First-principles data

* SiO(SO$_4$) (C2/c): DFT-HSE06 unit cell volume (Z = 4) 283.6 Å³, volume per atom 10.13 Å³